Calculated properties

Compound & Symmetry & Method & Result \\
\hline
gallium monophosphide & R-3m & PET-OMat-S (machine-learned potential) & unit cell volume (hexagonal axes, Z = 6) 252.9 Å³; volume per atom 21.07 Å³ \\
2H-gallium monoarsenide & - & r2SCAN & unit cell volume (4 atoms) 91.57 Å³; volume per atom 22.89 Å³ \\
Ta$_{2}$Nb$_{6}$V & P-1 & r2SCAN & unit cell volume 158.8 Å³; number of formula units Z 1 \\
NaSbBr$_{2}$F$_{2}$ & P-1 & r2SCAN & unit cell volume 301.3 Å³; number of atoms in the cell 12; volume per atom 25.11 Å³ \\
ordered Ta$_{0.5}$Nb$_{0.5}$Te$_{4}$ & P422 & r2SCAN & unit cell volume 303.5 Å³; number of atoms in the cell 10 \\
AgRhS$_{2}$ & P3m1 & r2SCAN+rVV10 & unit cell volume (Z = 1) 71.44 Å³ \\
LiSc2NbO6 & R3 & LDA & unit cell volume (hexagonal axes, Z = 3) 329.1 Å³ \\
NaGaSe$_{2}$ & I-42d & MACE-MPA-0 (machine-learned potential) & unit cell volume (16 atoms) 435.6 Å³ \\